DFT results

formula & symmetry & theory & remark & result \\
\hline
delafossite copper gallium oxide & - & LDA & - & conventional cell volume (hexagonal axes) 126.6 Å³; number of formula units Z 3 \\
CaRh$_6$P$_4$ & P-6m2, No. 187 & PBE & - & cell volume 157.7 Å³; number of atoms in the cell 11 \\
BaCuCoAs$_2$ & F222, No. 22 & LDA & - & unit cell volume 384.2 Å³; number of formula units Z 4 \\
LuCrB4 & Pbam & r²SCAN & - & cell volume (Z = 4) 225.8 Å³ \\
Au$_2$HgSiTe$_4$ & I-42m, No. 121 & r²SCAN & - & cell volume 495.4 Å³; number of formula units Z 2 \\
Hg$_3$Bi$_2$ & Pn-3m, No. 224 & LDA & - & volume of the conventional unit cell 323.6 Å³; number of atoms in the cell 10 \\
La$_4$Au$_3$Ge & Pmm2, No. 25 & r²SCAN & - & unit cell volume (8 atoms) 222.6 Å³ \\
Li2TaBiO6 & R3 & r²SCAN & - & unit cell volume (hexagonal axes, Z = 3) 330.2 Å³ \\
monoclinic GeP & C2/m & HSE06 & it relaxed far from the starting structure & unit cell volume 575.8 Å³; number of atoms in the cell 24 \\
Rb$_3$Mn$_2$Br$_7$ & I4/mmm, No. 139 & r2SCAN+U+rVV10 & - & conventional cell volume (Z = 2) 775.2 Å³ \\
ScMg$_2$ & P-3m1, No. 164 & PBE & - & unit cell volume (Z = 2) 142.5 Å³ \\
CuAl$_3$ & R-3m, No. 166 & EAM (force field) & - & unit-cell volume (hexagonal axes) 172.5 Å³; number of atoms in the cell 12 \\